Simulation summary

With HSE06, we obtain for Sc8AsP3Se4 (R-3m) an electronic density of states near the Fermi level (within about 0.4 eV) of 0.313 states/eV per atom.

Calculations on AuPO4 (C2/c) (at 600 K) with r2SCAN yield a lattice thermal conductivity along the a axis of 6.9 W/(m K), a b-axis lattice thermal conductivity of 2.4 W/(m K) and a LTC along the c-axis of 5.8 W/(m K).

With HSE06 + SOC, we obtain for ordered Ba0.5Sr0.5AgAs (P-3m1) an undoped Seebeck coefficient at 300 K in the density-of-states scattering model of -569 μV/K and an undoped Seebeck coefficient at 900 K in the density-of-states scattering model of 124 μV/K.

Calculations on the Sc-Ag compound ScAg4 (I4/m) with r2SCAN yield a ΔEf of -0.19 eV atom⁻¹.

Calculations on Ti3Ga2Al3 (Pmmm) with r2SCAN yield a ρλ product along the least favorable axis of 17.6 ×10⁻¹⁶ Ω m².

With r2SCAN, we obtain for the Ni-Cu-Sn compound Ni14CuSn (Amm2) a net spin magnetic moment including spin–orbit interaction of 8.82 μB per formula unit.

With PBEsol+DMFT at 600 K, paramagnetic, we obtain for Cu8In6RhSnO16 (R-3m) (double counting: following, bands: pbesol, kelvin: 600) a DMFT bandgap Eg in the PM phase of 0.0 eV, a DFT+DMFT mass enhancement factor of 1.01, a Sommerfeld coefficient γ per formula unit from DMFT of 3.5 mJ/(mol K²), a maximum persistent local moment μ_loc (one Cartesian component, paramagnetic DMFT) of 0.03 μ_B and a maximum instantaneous local moment along a single axis (DMFT) of 1.01 μ_B.

Calculations on Ca3Zn4Ga2 (C2/m) with r2SCAN yield a nearest-neighbour Zn–Ga distance of 2.56 Å and a nearest-neighbour Ca–Zn distance of 3.12 Å.

With HSE06, we obtain for Ba3CaCuSi6O17 (Ama2) a max. abs. magnetic moment per Cu atom (within atomic spheres) of 0.76 μ_B.

With r2SCAN+rVV10, we obtain for Sc2C3N6 (R32) (remark: doubtful: it includes the strain energy of another functional's geometry) a ΔEf of -0.89 eV atom⁻¹.

With HSE06, we obtain for natrite (sodium carbonate) a calculated bandgap energy of 6.01 eV.

Calculations on holes in ZrW2O8 (P-3m1) with HSE06 + SOC yield a thermopower S with 1e+18 carriers/cm³ at 600 K of 846 μV/K, a thermopower S with 1e+19 carriers/cm³ at 600 K of 648 μV/K, a thermopower S with 1e+20 carriers/cm³ at 600 K of 450 μV/K and a thermopower S with 1e+21 carriers/cm³ at 600 K of 252 μV/K.

With r2SCAN, we obtain for calcium nickel rhodium germanide (Ca2NiRh3Ge4) (P-4m2) a magnitude of CQ(Ni) of 4.09 MHz and a highest NQR transition frequency for Ni of 2.05 MHz.

With r2SCAN, we obtain for CaZrTeO6 (P-31c) an E_hull of 43 meV/atom, a cohesive energy of 5.53 eV atom⁻¹, a crystallographic density Dx of 4.79 g/cm³ and an energy of formation including the spin-orbit interaction of -2.511 eV atom⁻¹.

With r2SCAN+rVV10, we obtain for Mg3O2Se (P4/mmm) a volume of 13.5 A^3/atom.

Calculations on Ba6Ge2NH (P21/c) with HSE06 yield a calculated Eg^dir of 0.93 eV and a calculated E_gap with SO coupling of 0.89 eV.